Computed values

| compound | space group | theory | absorption of a small sphere in water (400 to 700 nm) [μm²/μm³] | absorption of a small sphere in water (700 to 1350 nm) [μm²/μm³] |
|---|---|---|---|---|
| Ca2Fe2C3 | C2/m | r2SCAN | 13 | 8.6 |